With hybrid DFT (HSE06), we obtain for VAu (space group P4/mmm) a volume of the unit cell (2 atoms) of 30.30 Å³ and a volume per atom of 15.15 Å³.